Simulation summary

Formula & Space group & Case & Functional & Result \\
\hline
Cs$_2$SrCaI$_2$Br$_4$ & I4/mmm, No. 139 & on the lattice of Cs2SrMnI2Br4 & HSE06 hybrid DFT & nearest-neighbor distance averaged over all atoms 3.094 Å; avg. NN distance at the Ca site (6 neighbors) 2.868 Å \\
ytterbium pyrosilicate & - & (110)-cut slab, about 11 Å thick, with Se for the outermost O & DFT (PBEsol) & nearest-neighbor distance averaged over all atoms 1.775 Å; thickness d from the bottommost to the topmost atom 11.10 Å; distance from a substituted site to the nearest host atom in the film 2.290 Å \\
zinc antimonate & C2/m, No. 12 & on the lattice of ZnV2O6 & r2SCAN meta-GGA & nearest-neighbor distance averaged over all atoms 1.890 Å; avg. NN distance at the Sb site (4 neighbors) 1.883 Å \\
MgZrPd$_2$ (110) & Fm-3m, No. 225 & 9.2 Å film & r2SCAN meta-GGA & nearest-neighbor distance averaged over all atoms 2.721 Å; film thickness t from the outermost nuclear positions 7.117 Å; separation of the closest pair of atoms 2.682 Å \\
Pd5Ni & P4/mmm & (101) surface, 7.9 Å film & r2SCAN meta-GGA & nearest-neighbor distance averaged over all atoms 2.616 Å; film thickness t from the outermost nuclear positions 6.983 Å; separation of the closest pair of atoms 2.520 Å \\
V$_4$Fe$_5$Ga (110) & P4/mmm, No. 123 & 8.0 Å film & DFT (PBEsol) & nearest-neighbor distance averaged over all atoms 2.329 Å; film thickness t from the outermost nuclear positions 6.690 Å; separation of the closest pair of atoms 2.213 Å \\
SrGa$_5$ (11-20) & P6/mmm, No. 191 & 9.1 Å film & r2SCAN meta-GGA & nearest-neighbor distance averaged over all atoms 2.757 Å; film thickness t from the outermost nuclear positions 6.716 Å; separation of the closest pair of atoms 2.556 Å \\
LaNi$_2$Al$_2$ & P4/nmm, No. 129 & on the lattice of LaPd2Al2 & r2SCAN meta-GGA & nearest-neighbor distance averaged over all atoms 2.671 Å; mean distance between the Ni site and its first-shell neighbors 2.532 Å \\
La$_6$SiC$_2$I$_6$ & C2/m, No. 12 & on the lattice of Y6SiC2I6 & r²SCAN+D3(BJ) & nearest-neighbor distance averaged over all atoms 2.874 Å; avg. NN distance at the La site (7 neighbors) 3.073 Å \\
MoCo3Al2 & P4/mmm & (110) surface, 5.8 Å film & DFT (PBEsol) & nearest-neighbor distance averaged over all atoms 2.427 Å; film thickness t from the outermost nuclear positions 4.176 Å; separation of the closest pair of atoms 2.380 Å \\
Ni3Sn-type La$_3$Al (0001) & - & 5.4 Å film & r2SCAN meta-GGA & nearest-neighbor distance averaged over all atoms 3.165 Å; film thickness t from the outermost nuclear positions 2.719 Å; separation of the closest pair of atoms 3.165 Å \\
Ag3Sn & P63/mmc & +1.6% biaxial strain in the (10-10) plane, other dimensions held & r2SCAN meta-GGA & nearest-neighbor distance averaged over all atoms 2.980 Å; distance from tin to the closest atom in its first coordination shell 3.016 Å; distance from tin to the furthest atom in its first coordination sphere 3.067 Å \\
GeSnS$_2$Se$_2$ & Cm, No. 8 & on the lattice of TiSnS2Se2 & r²SCAN+D3(BJ) & nearest-neighbor distance averaged over all atoms 2.517 Å; avg. NN distance at the Ge site (6 neighbors) 2.516 Å \\
BaCu2Se2 & P-3m1 & (11-20) surface, 6.3 Å film & HSE06 hybrid DFT & nearest-neighbor distance averaged over all atoms 2.582 Å; film thickness t from the outermost nuclear positions 4.625 Å; separation of the closest pair of atoms 2.415 Å \\
iron diboride & Pmmn, No. 59 & on the lattice of RuB2 & r2SCAN meta-GGA & nearest-neighbor distance averaged over all atoms 1.943 Å; avg. NN distance at the Fe site (8 neighbors) 2.184 Å \\
Cd5MgTe5S & Cm & on the lattice of Ca5MgTe5S & r2SCAN meta-GGA & nearest-neighbor distance averaged over all atoms 2.738 Å; avg. NN distance at the Cd site (6 neighbors) 3.180 Å \\
Ti$_2$W (010) & P2$_1$/m, No. 11 & 8.9 Å film & r2SCAN meta-GGA & nearest-neighbor distance averaged over all atoms 2.627 Å; film thickness t from the outermost nuclear positions 6.625 Å; separation of the closest pair of atoms 2.593 Å \\
Sn$_2$Pb$_3$Se$_6$ & C2, No. 5 & on the lattice of Sn2Ge3Se6 & r2SCAN meta-GGA & nearest-neighbor distance averaged over all atoms 2.797 Å; avg. NN distance at the Pb site (6 neighbors) 2.934 Å \\
CoRh2Se4 & C2/m & +1.8% shear strain between [001] and [010] & DFT (PBEsol) & nearest-neighbor distance averaged over all atoms 2.422 Å; distance from rhodium to the closest atom in its first coordination shell 2.426 Å; distance from rhodium to the furthest atom in its first coordination sphere 2.741 Å \\
La$_2$Rh$_2$Au (100) & P4/mbm, No. 127 & 11.1 Å film & r2SCAN meta-GGA & nearest-neighbor distance averaged over all atoms 2.749 Å; film thickness t from the outermost nuclear positions 10.45 Å; separation of the closest pair of atoms 2.603 Å \\
G-phase MnAl$_{12}$ & - & +1.5% biaxial strain in the (001) plane, other dimensions held & r2SCAN meta-GGA & nearest-neighbor distance averaged over all atoms 2.662 Å; distance from manganese to the closest atom in its first coordination shell 2.653 Å; distance from manganese to the furthest atom in its first coordination sphere 2.669 Å \\
LaIr$_4$B$_4$ (001) & P4$_2$/n, No. 86 & 4.0 Å film & r2SCAN meta-GGA & nearest-neighbor distance averaged over all atoms 2.131 Å; film thickness t from the outermost nuclear positions 2.382 Å; separation of the closest pair of atoms 2.013 Å \\
IrSnSe (110) & P2$_1$/c, No. 14 & 8.6 Å film & r2SCAN meta-GGA & nearest-neighbor distance averaged over all atoms 2.481 Å; film thickness t from the outermost nuclear positions 8.546 Å; separation of the closest pair of atoms 2.343 Å \\
TaW$_2$Mo$_4$ (110) & I4mm, No. 107 & 4.5 Å film & r2SCAN meta-GGA & nearest-neighbor distance averaged over all atoms 2.558 Å; film thickness t from the outermost nuclear positions 2.172 Å; separation of the closest pair of atoms 2.531 Å \\
Zr2Rh2Ag & P4/mbm & (100) surface, 3.7 Å film & r2SCAN meta-GGA & nearest-neighbor distance averaged over all atoms 2.584 Å; film thickness t from the outermost nuclear positions 2.408 Å; separation of the closest pair of atoms 2.503 Å \\
LiBa$_4$TaNb$_2$O$_{12}$ & I4/mmm, No. 139 & on the lattice of LiSr4TaNb2O12 & HSE06 hybrid DFT & nearest-neighbor distance averaged over all atoms 2.127 Å; avg. NN distance at the Ba site (12 neighbors) 2.842 Å \\
In$_2$AlSb$_3$ (010) & Imm2, No. 44 & 20.3 Å film & HSE06 hybrid DFT & nearest-neighbor distance averaged over all atoms 2.727 Å; film thickness t from the outermost nuclear positions 18.52 Å; separation of the closest pair of atoms 2.665 Å \\
Ag2ZnSiS3Se & Cm & on the lattice of Ag2CdSiS3Se & HSE06 hybrid DFT & nearest-neighbor distance averaged over all atoms 2.326 Å; avg. NN distance at the Zn site (4 neighbors) 2.498 Å \\
Ac4N2Se3 & C2/m & on the lattice of Ac4N2S3 & DFT (PBEsol) & nearest-neighbor distance averaged over all atoms 2.585 Å; mean distance between the Se site and its first-shell neighbors 3.124 Å \\
1T-titanium disulphide & - & +2% uniaxial strain along [0001], other dimensions held & r²SCAN+D3(BJ) & nearest-neighbor distance averaged over all atoms 2.418 Å; distance from sulfur to the closest atom in its first coordination shell 2.418 Å; distance from sulfur to the furthest atom in its first coordination sphere 2.418 Å \\
LaRhAsF (100) & P4/nmm, No. 129 & 12.0 Å film & r2SCAN meta-GGA & nearest-neighbor distance averaged over all atoms 2.464 Å; film thickness t from the outermost nuclear positions 11.58 Å; separation of the closest pair of atoms 2.323 Å \\
La$_3$Ru$_2$Ge$_3$ & C2/m, No. 12 & on the lattice of La3Ru2Sn3 & r2SCAN meta-GGA & nearest-neighbor distance averaged over all atoms 2.777 Å; mean distance between the Ge site and its first-shell neighbors 3.244 Å \\